Calculated properties

rock salt LaSe (Fm-3m); SevenNet-l3i5 (machine-learned potential); conventional cell volume (Z = 4): 227.5 Å³; volume per atom: 28.44 Å³
ScHfH4 (R-3m); PET-MAD-S 1.6 (machine-learned potential); conventional cell volume (hexagonal axes, 18 atoms): 158.5 Å³; volume per atom: 8.808 Å³
ordered Sn0.5Ge0.5N (Ima2); r2SCAN; conventional cell volume (16 atoms): 223.1 Å³
ordered W0.5Mo0.5SiC2 (P3m1); MACE-MPA-0 (machine-learned potential); conventional cell volume (8 atoms): 92.38 Å³
BaPt2Au (R-3m); r2SCAN; conventional cell volume (hexagonal axes, 12 atoms): 305.2 Å³
trigonal Li2ZrF6; r2SCAN+rVV10; conventional cell volume (9 atoms): 96.87 Å³
ThP2C (R-3m); r2SCAN; conventional cell volume (hexagonal axes): 611.2 Å³; number of formula units Z: 9; volume per atom: 16.98 Å³
CuAu2Ag6Sn3 (C2/m); PBEsol; conventional cell volume (Z = 2): 427.0 Å³
InSb3N2As2 (P3m1); PBEsol (remark: doubtful: it relaxed to a cell whose proportions differ from the given one's by over 8%); conventional cell volume (8 atoms): 197.8 Å³
Ba2Ir2Zn (R-3m); PBEsol; conventional cell volume (hexagonal axes): 490.0 Å³; number of formula units Z: 3
Sr2GaTaO6 (I4/m); HSE06; conventional cell volume (Z = 2): 244.8 Å³
rock salt MgS; PBE+SOC; conventional cell volume: 142.5 Å³; number of atoms in the cell: 8